{"compound": "Co₂Te", "space_group": "Cmcm, No. 63", "method": "HSE06+D3(BJ)", "net moment per formula unit [μB]": 3.56}
{"compound": "IrNa₄O₄", "space_group": "I4/m, No. 87", "method": "PBE", "remark": "other calculations of this phase find no net moment", "magnetic moment per formula unit [μB]": 3.00}
{"compound": "RuTiTaO6", "space_group": "P42nm", "method": "PBEsol", "remark": "another spin order may be lower", "net magnetisation per formula unit [μB]": 1.00}
{"compound": "RbMoO2(AsO4)", "space_group": "Fddd", "method": "r²SCAN", "total spin moment [μB/formula unit]": 0.00}
{"compound": "HfP₄V₆", "space_group": "P6̄m2, No. 187", "method": "r²SCAN", "total magnetic moment [μB per formula unit]": 2.26}
{"compound": "Pt₂S₆SeTeV₂", "space_group": "Cm, No. 8", "method": "HSEsol", "remark": "another spin order may be lower", "net magnetic moment [μB per formula unit]": 2.63}
{"compound": "NiInGe", "space_group": "Pnma", "method": "r²SCAN", "net magnetisation per formula unit [μB]": 0.00}
{"compound": "Ag₂Mn₃", "space_group": "I4/mmm, No. 139", "method": "HISS", "remark": "another spin order may be lower", "total spin moment [μB/formula unit]": 13.81}
{"compound": "CaMnS₄Si", "space_group": "P2₁, No. 4", "method": "r²SCAN", "net magnetisation per formula unit [μB]": 0.00}
{"compound": "BaGe₅Ir₂", "space_group": "P4mm, No. 99", "method": "r²SCAN", "total magnetic moment [μB/formula unit]": 0.00}
{"compound": "chalcopyrite AgFeSe₂", "space_group": "I4̄2d, No. 122", "method": "r²SCAN", "total magnetic moment [μB per formula unit]": 0.00}
{"compound": "MnB4", "space_group": "Pnnm", "method": "PBEsol", "remark": "other calculations of this phase find no net moment", "net magnetisation per formula unit [μB]": 0.53}
{"compound": "BiHfO₆V", "space_group": "P2₁2₁2, No. 18", "method": "r²SCAN", "total magnetic moment [μB/formula unit]": 0.00}
{"compound": "GdCd4O(BO3)3", "space_group": "Cm", "method": "vdW-DF2", "magnetic moment per formula unit [μB]": 7.00}
{"compound": "CaK₂O₈S₂", "space_group": "R3̄m, No. 166", "method": "r²SCAN", "net moment [μB/formula unit]": 0.00}
{"compound": "Pr2Mn3CoGe4", "space_group": "P-4m2", "method": "r²SCAN", "remark": "4f moments left out", "magnetic moment [μB/formula unit]": 4.5}
{"compound": "Cd3Al2Si3O12", "space_group": "Ia-3d", "method": "PBE0", "magnetic moment per formula unit [μB]": 0.00}
{"compound": "Fe₆GaNiRh₄", "space_group": "Pmmm, No. 47", "method": "r²SCAN", "magnetic moment per formula unit [μB]": 22.4}
{"compound": "Ca₂Ga₅Ni₃", "space_group": "Ibam, No. 72", "method": "r²SCAN", "magnetic moment [μB per formula unit]": 0.1}
{"compound": "Pb4SeS3", "space_group": "R-3m", "method": "r2SCAN+rVV10", "magnetic moment [μB per formula unit]": 0.00}
{"compound": "Tl2Sr2O3", "space_group": "R-3m", "method": "r²SCAN", "magnetic moment [μB per formula unit]": 0.00}
{"compound": "As₂CrO₆V", "space_group": "P3̄1c, No. 163", "method": "r2SCAN+rVV10", "remark": "the magnetic order is undecided", "net magnetic moment [μB/formula unit]": 1.0}
{"compound": "FeI₄Zn", "space_group": "I4̄, No. 82", "method": "r2SCAN+U+rVV10", "net magnetic moment [μB per formula unit]": 0.00}
{"compound": "NaBeAs", "space_group": "P-6m2", "method": "r²SCAN", "net magnetisation per formula unit [μB]": 0.00}